Computed values

DFT (r2SCAN) predicts that La$_{4}$BaSi$_{3}$O$_{13}$ [P6$_{3}$, No. 173] has a powder d$_{eff}$ of 0.09 pm/V, a maximum SHG coefficient d for parallel pump and harmonic polarizations of 0.21 pm/V and a Miller δ of 0.006 pm/V.
DFT (r2SCAN) gives MgGaAlO$_{4}$ (magnesium gallium aluminum oxide) [P4$_{1}$22, No. 91] a powder d$_{eff}$ of 0.00 pm/V and a maximum SHG coefficient d for parallel pump and harmonic polarizations of 0.00 pm/V.
DFT (r2SCAN) gives CuBi$_{2}$AgO$_{2}$S$_{2}$ [P$\bar{4}$m2, No. 115] a powder d$_{eff}$ of 7.88 pm/V, a maximum SHG coefficient d for parallel pump and harmonic polarizations of 10.8 pm/V and a Miller δ of 0.010 pm/V.
DFT (r2SCAN) predicts that ordered MgTe$_{0.75}$S$_{0.25}$ [Pmm2, No. 25] has a powder d$_{eff}$ of 5.83 pm/V, a maximum SHG coefficient d for parallel pump and harmonic polarizations of 8.34 pm/V and a Miller δ of 0.108 pm/V.
DFT (r2SCAN) gives ZnS (zinc monosulfide) [P3m1, No. 156] a powder d$_{eff}$ of 5.86 pm/V, a maximum SHG coefficient d for parallel pump and harmonic polarizations of 11.4 pm/V and a Miller δ of 0.068 pm/V.
DFT (r2SCAN) predicts that SnCd$_{2}$SiP$_{4}$ [I$\bar{4}$, No. 82] has a powder d$_{eff}$ of 82.0 pm/V, a maximum SHG coefficient d for parallel pump and harmonic polarizations of 112 pm/V and a Miller δ of 0.109 pm/V.
DFT (r2SCAN) gives YSrBaSbO$_{6}$ [F$\bar{4}$3m, No. 216] a powder d$_{eff}$ of 0.18 pm/V, a maximum SHG coefficient d for parallel pump and harmonic polarizations of 0.24 pm/V, a n of 1.953 and a Miller δ of 0.008 pm/V.
DFT (r2SCAN) predicts that BiAgSeS [P6$_{3}$mc, No. 186] has a powder d$_{eff}$ of 89.2 pm/V, a maximum SHG coefficient d for parallel pump and harmonic polarizations of 103 pm/V and a Miller δ of 0.055 pm/V.
DFT (r2SCAN) gives Hf$_{3}$GeO$_{8}$ [P$\bar{4}$3m, No. 215] a powder d$_{eff}$ of 2.35 pm/V, a maximum SHG coefficient d for parallel pump and harmonic polarizations of 3.21 pm/V, a n of 2.14 and a Miller δ of 0.051 pm/V.
DFT (r2SCAN) predicts that ordered Mg$_{0.5}$Zn$_{0.5}$Se [Pmn2$_{1}$, No. 31] has a powder d$_{eff}$ of 5.60 pm/V, a maximum SHG coefficient d for parallel pump and harmonic polarizations of 10.3 pm/V and a Miller δ of 0.076 pm/V.
DFT (r2SCAN) gives ordered Mg$_{0.5}$Zn$_{0.5}$Te [Pmn2$_{1}$, No. 31] a powder d$_{eff}$ of 22.0 pm/V, a maximum SHG coefficient d for parallel pump and harmonic polarizations of 32.1 pm/V and a Miller δ of 0.154 pm/V.
DFT (r2SCAN) predicts that CdCu$_{2}$SiSe$_{4}$ [Pmn2$_{1}$, No. 31] has a powder d$_{eff}$ of 14.1 pm/V, a maximum SHG coefficient d for parallel pump and harmonic polarizations of 31.9 pm/V and a Miller δ of 0.039 pm/V.
DFT (r2SCAN) predicts that V$_{2}$CdCs$_{2}$O$_{6}$Cl$_{2}$ [Cm, No. 8] has a powder d$_{eff}$ of 2.86 pm/V, a maximum SHG coefficient d for parallel pump and harmonic polarizations of 4.39 pm/V and a Miller δ of 0.273 pm/V.
DFT (r2SCAN) gives BaHf(BO3)2 [R-3c] a powder d$_{eff}$ of 0.00 pm/V and a maximum SHG coefficient d for parallel pump and harmonic polarizations of 0.00 pm/V.
DFT (r2SCAN) gives CaTi$_{2}$O$_{10}$P$_{2}$ [Fdd2, No. 43] a powder d$_{eff}$ of 8.29 pm/V, a maximum SHG coefficient d for parallel pump and harmonic polarizations of 13.2 pm/V and a Miller δ of 0.361 pm/V.
DFT (r2SCAN) gives InAlAs2 [R3m] a powder d$_{eff}$ of 47.6 pm/V, a maximum SHG coefficient d for parallel pump and harmonic polarizations of 83.7 pm/V and a Miller δ of 0.070 pm/V.
DFT (r2SCAN) gives defect chalcopyrite ZnGa2Se4 [I-4] a powder d$_{eff}$ of 30.3 pm/V, a maximum SHG coefficient d for parallel pump and harmonic polarizations of 41.4 pm/V and a Miller δ of 0.161 pm/V.
DFT (r2SCAN) gives MoW$_{3}$Se$_{2}$S$_{6}$ [P$\bar{6}$m2, No. 187] a powder d$_{eff}$ of 6.59 pm/V, a maximum SHG coefficient d for parallel pump and harmonic polarizations of 9.55 pm/V and a Miller δ of 0.006 pm/V.
DFT (r2SCAN) gives Li$_{4}$ZnN$_{6}$H$_{12}$ [C222$_{1}$, No. 20] a powder d$_{eff}$ of 0.98 pm/V, a maximum SHG coefficient d for parallel pump and harmonic polarizations of 1.34 pm/V and a Miller δ of 0.199 pm/V.
DFT (r2SCAN) gives AlPO$_{4}$ (aluminium orthophosphate) [I$\bar{4}$, No. 82] a powder d$_{eff}$ of 0.35 pm/V, a maximum SHG coefficient d for parallel pump and harmonic polarizations of 0.48 pm/V and a Miller δ of 0.270 pm/V.
DFT (r2SCAN) predicts that AgZn$_{2}$AlO$_{4}$ (silver zinc aluminum oxide) [I$\bar{4}$2m, No. 121] has a powder d$_{eff}$ of 18.3 pm/V, a maximum SHG coefficient d for parallel pump and harmonic polarizations of 25.0 pm/V and a Miller δ of 0.576 pm/V.
DFT (r2SCAN) predicts that C12H8CdN2O4S [P-421m] has a powder d$_{eff}$ of 0.03 pm/V, a maximum SHG coefficient d for parallel pump and harmonic polarizations of 0.04 pm/V and a Miller δ of 0.005 pm/V.
DFT (r2SCAN) gives Zn2OS [I-42d] a powder d$_{eff}$ of 2.51 pm/V, a maximum SHG coefficient d for parallel pump and harmonic polarizations of 3.44 pm/V and a Miller δ of 0.035 pm/V.